DFT results

Calculations on the calcium vanadium oxide Ca3V2O6 (R-3c) with r2SCAN meta-GGA (remark: another spin order may be lower) yield a net magnetic moment of 4.00 μB/formula unit.
Calculations on Cs2MnCl4Br2 (I4/mmm) with HSE06 hybrid DFT (remark: other calculations of this phase find no net moment) yield a net magnetic moment of 3.00 μB/formula unit.